Simulation summary

1. monoclinic BiIn2LaTe4 (space group P2/m): BEEF-vdW ΔEf -0.68 eV atom⁻¹
2. PdNi2CuIn2 (space group Cmmm): r2SCAN meta-GGA ΔEf -0.03 eV atom⁻¹